| crystal | symmetry | system | method | result |
|---|---|---|---|---|
| Sr3Al3NbSi2O14 | P321 | (10-10) surface, ending in O over Sr | r2SCAN | perpendicular relaxation of the outermost oxygen atoms away from the slab's central plane -0.13 Å |
| Sc₇AsS₅(001) slab | #63 | outermost layer a half-occupied layer of ScAs, subsurface Sc | r2SCAN | perpendicular relaxation of the outermost scandium atoms away from the slab's central plane -0.06 Å; perpendicular relaxation of the outermost arsenic atoms away from the slab's central plane -0.36 Å |
| cubic Zr₂C(100) slab | - | outermost layer Zr₂C, subsurface Zr₂C | r2SCAN | perpendicular relaxation of the outermost carbon atoms away from the slab's central plane 0.02 Å |
| Ba₃Pd₃In(001) slab | #63 | outermost layer a half-occupied layer of BaPd, subsurface Ba | r2SCAN | perpendicular relaxation of the outermost barium atoms away from the slab's central plane 0.02 Å; perpendicular relaxation of the outermost palladium atoms away from the slab's central plane -0.60 Å |
| CrP(101) slab | #62 | outermost layer P, subsurface CrP | r2SCAN | perpendicular relaxation of the outermost phosphorus atoms away from the slab's central plane -0.01 Å |
| Ba3BiRu2O9 | C2/c | (010) surface, ending in half a plane of Ba2Bi2 over O | r2SCAN | perpendicular relaxation of the outermost bismuth atoms away from the slab's central plane -0.10 Å; perpendicular relaxation of the outermost barium atoms away from the slab's central plane -0.31 Å |
| Ag₂CdSiO₄(110) slab | #82 | outermost layer a half-occupied layer of AgCd, subsurface O | r2SCAN | perpendicular relaxation of the outermost silver atoms away from the slab's central plane -0.53 Å; perpendicular relaxation of the outermost cadmium atoms away from the slab's central plane -0.86 Å |
| ErCuGe(10-10) slab | #186 | outermost layer CuGe, subsurface 2 Er | r2SCAN | perpendicular relaxation of the outermost copper atoms away from the slab's central plane -0.13 Å; perpendicular relaxation of the outermost germanium atoms away from the slab's central plane -0.04 Å |
| Ba₂CuWO₆(001) slab | #139 | outermost layer a half-occupied layer of Ba, subsurface O | r2SCAN | perpendicular relaxation of the outermost barium atoms away from the slab's central plane -0.39 Å |
| ThNi₂Si₂(101) slab | #139 | outermost layer Si, subsurface Ni | r2SCAN | perpendicular relaxation of the outermost silicon atoms away from the slab's central plane -0.05 Å |
| RbNaTiO₃(10-1) slab | #15 | outermost layer O, subsurface RbNaTiO | r2SCAN | perpendicular relaxation of the outermost oxygen atoms away from the slab's central plane 0.08 Å |
| SrCaPd₂Sn₄(010) slab | #38 | outermost layer SrCaPd₂Sn₄, subsurface SrCaPd₂Sn₄ | r2SCAN | perpendicular relaxation of the outermost palladium atoms away from the slab's central plane -0.21 Å; perpendicular relaxation of the outermost calcium atoms away from the slab's central plane -0.24 Å; perpendicular relaxation of the outermost tin atoms away from the slab's central plane 0.15 Å; perpendicular relaxation of the outermost strontium atoms away from the slab's central plane 0.11 Å |
| K₂Nd(NO₃)₅·2H₂O(010) slab | #43 | outermost layer H (out of KOH), subsurface H, O, KO (out of KOH), N, 2 O, O, O, O, O, N, NdNO, N, O, O, O, O, 2 O, N, KOH, H, O, O, H, KOH and N | r2SCAN | perpendicular relaxation of the outermost hydrogen atoms away from the slab's central plane -0.22 Å |
| La₃CS₂(010) slab | #70 | outermost layer La, subsurface LaCS₂ | r2SCAN | perpendicular relaxation of the outermost lanthanum atoms away from the slab's central plane -0.16 Å |
| Rb₄CdBr₆(11-20) slab | #167 | outermost layer 2 Rb, subsurface 2 Br | r²SCAN+rVV10 | perpendicular relaxation of the outermost rubidium atoms away from the slab's central plane -0.23 Å |
| Zr₆Pb₂O(100) slab | #128 | outermost layer Zr, subsurface a half-occupied layer of Zr and Zr₂Pb₂O | r2SCAN | perpendicular relaxation of the outermost zirconium atoms away from the slab's central plane -0.26 Å |
| Rb₂HfF₆(0001) slab | #164 | outermost layer Rb, subsurface 3 F | r2SCAN | perpendicular relaxation of the outermost rubidium atoms away from the slab's central plane -0.20 Å |
| cubic Laves phase LuFe₂(110) slab | - | outermost layer a half-occupied layer of Fe, subsurface LuFe | r2SCAN | perpendicular relaxation of the outermost iron atoms away from the slab's central plane -0.21 Å |
| Nd₄Ni₃O₈(101) slab | #139 | outermost layer a half-occupied layer of O, subsurface Nd, O, Nd, O and NiO | r²SCAN+U | perpendicular relaxation of the outermost oxygen atoms away from the slab's central plane -0.04 Å |
| 3R-CaGe₂(10-11) slab | #166 | outermost layer Ge, subsurface Ca | r2SCAN | perpendicular relaxation of the outermost germanium atoms away from the slab's central plane -0.12 Å |
| NbPt3 | Pmmn | (001) surface, ending in 2 Pt over NbPt | r2SCAN | perpendicular relaxation of the outermost platinum atoms away from the slab's central plane -0.11 Å |
| Ca₂Al₂SiO₇(100) slab | #4 | outermost layer a half-occupied layer of Ca, subsurface Ca | r2SCAN | perpendicular relaxation of the outermost calcium atoms away from the slab's central plane -0.44 Å |
| MgMnSi2O6 | C2/c | (110) surface, ending in O over Mn | r²SCAN+U | perpendicular relaxation of the outermost oxygen atoms away from the slab's central plane -0.01 Å |
| Sr₃Al₂Si₂(001) slab | #71 | outermost layer Sr, subsurface Si | r2SCAN | perpendicular relaxation of the outermost strontium atoms away from the slab's central plane -0.01 Å |
| YIrSi(001) slab | #62 | outermost layer Y, subsurface Si | r2SCAN | perpendicular relaxation of the outermost yttrium atoms away from the slab's central plane -0.04 Å |
| Zr₆RhBi₂(10-10) slab | #189 | outermost layer Zr, subsurface Bi | r2SCAN | perpendicular relaxation of the outermost zirconium atoms away from the slab's central plane -0.37 Å |
| La₅Sn₂O₁₂(001) slab | #12 | outermost layer a half-occupied layer of La, subsurface 2 O and La | r2SCAN | perpendicular relaxation of the outermost lanthanum atoms away from the slab's central plane -0.38 Å |
| SrV3O7 | Pnma | (100) surface, ending in Sr over 2 O, O and 2 V | r²SCAN+U | perpendicular relaxation of the outermost strontium atoms away from the slab's central plane -0.66 Å |
| Ca₃Cu₄Al₂(001) slab | #12 | outermost layer Ca, subsurface Cu | r2SCAN | perpendicular relaxation of the outermost calcium atoms away from the slab's central plane 0.12 Å |
| La₃FeAl₃Ge₂(10-10) slab | #189 | outermost layer La, subsurface Ge | r2SCAN | perpendicular relaxation of the outermost lanthanum atoms away from the slab's central plane -0.03 Å |
| LaAl₃O₆(110) slab | #15 | outermost layer O, subsurface LaAlO₂ | r2SCAN | perpendicular relaxation of the outermost oxygen atoms away from the slab's central plane -0.15 Å |
| Fe2Al3Si3 | P21/c | (010) surface, ending in Al over Fe4Al4Si6 | r2SCAN | perpendicular relaxation of the outermost aluminum atoms away from the slab's central plane -0.38 Å |